Crystal, Symmetry, System, Method, Remark, Highest-frequency Γ mode without LO–TO splitting [cm⁻¹]
Sr₂Ru₂NiIrAs₄, C222, -3.6% biaxial strain in the (010) plane, PBEsol, without LO-TO splitting, 303